CoPd2Pt (P-6m2) by r²SCAN => net magnetic moment 0.76 μB/atom
YAsP4 (#11) by r²SCAN => net magnetic moment 0.00 μB/atom
KDyTe2 (R-3m) by PBEsol+SOC => net magnetic moment 1.20 μB/atom
C22H28CuN2O10 (#2) by r2SCAN+rVV10 => net magnetic moment 0.02 μB/atom
ScB3C3 (#193) by r²SCAN => net magnetic moment 0.00 μB/atom
InAsTe3 (#8) by r2SCAN+rVV10 => net magnetic moment 0.00 μB/atom
Nb2V2S5Se3 (P3m1), at 3 GPa by r2SCAN+D3(BJ) => net magnetic moment 0.19 μB/atom
Rb3Li2PuBr9 (#164) by r2SCAN+rVV10 => net magnetic moment 0.00 μB/atom
La6Zr8F47 (C2) by r²SCAN => net magnetic moment 0.00 μB/atom
CaMnO2 (#122) by r²SCAN => net magnetic moment 0.00 μB/atom
Y2Fe17C2 (#12) by r²SCAN => net magnetic moment 2.00 μB/atom
LiBiO2 (#43) by optB86b-vdW => net magnetic moment 0.00 μB/atom
Ba7Cu8AuSi16O48 (#1) by HSE (remark: the magnetic order is undecided) => net magnetic moment 0.01 μB/atom
Hf5N2 (#15) by r²SCAN => net magnetic moment 0.00 μB/atom
PdNiF6 (#148), +−+− spin arrangement by GGA-PBEsol => net magnetic moment 0.00 μB/atom; vs observed: PdNiF6 (LiSbF6 type, R-3): saturation moment per atom = 0.177 μB (4.2 K, magnetization vs 1/H)
Sc3O5 (#187) by r²SCAN (remark: the magnetic order is undecided) => net magnetic moment 0.12 μB/atom